Computed values

Compound  Space group  System  Functional  Remark  Result
cubic GaAs  -  N-Te pair (N<sub>As</sub>–Te<sub>As</sub>)  HSE06  -  net magnetic moment of the defect with charge +1 0 μB
Mg<sub>5</sub>Ag<sub>12</sub>Al<sub>2</sub>  C2/m  -  r2SCAN  -  plasma frequency 5.24 eV; v<sub>F</sub>,rms 8.30 ×10⁵ m/s; product of electrical resistivity ρ and carrier mean free path λ 15.7 ×10⁻¹⁶ Ω m²; smallest principal plasma frequency 4.83 eV; Drude plasma energy (maximum over directions) 5.74 eV; ρ<sub>0λ</sub> along the best axis 13.4 ×10⁻¹⁶ Ω m²
Sr2RhPdH6  I4/mmm  -  r2SCAN  -  ratio of absorption cross-section to particle volume for a small sphere suspended in water at wavelengths of 400 to 700 nm 47 μm²/μm³; ratio of absorption cross-section to particle volume for a small sphere suspended in water at wavelengths of 700 to 1350 nm 6.0 μm²/μm³
non-crystalline Si<sub>3</sub>N<sub>4</sub>  -  F interstitial, mean value for the sites sampled  HSE06  this method missed its lab check in oxides; a learned potential made the glass; only 2 of 6 sites gave a value  vertical level position in the gap measured from E<sub>V</sub>, charge change 0 to -1 1.92 eV; unrelaxed charge transition level, energy below E<sub>CBM</sub>, 0 → -1 in the 0 geometry 2.42 eV